Calculated properties

* Cs2CaH4 (I4/mmm): r2SCAN total spin moment 0.00 μB/formula unit
* Ti8NiCu3 (P4/mmm): r2SCAN total spin moment 0.00 μB/formula unit
* LiV2Cl5 (C2221): r2SCAN+U+rVV10 total spin moment 0.00 μB/formula unit
* rhombohedral AcOF (actinium oxyfluoride) (R-3m, No. 166): r2SCAN+D4 total spin moment 0.00 μB/formula unit